DFT results

Task: estimate the PBEsol+D3(BJ) result for MgGa2Se2Te2 (C2, no. 5).
Answer: conventional cell volume (Z = 2) 376.8 Å³

Q: What does DFT (PBEsol) give for TiBi2Sb (Cmc2_1, no. 36)?
A: The conventional cell volume is 391.9 Å³ and the number of atoms in the cell is 16.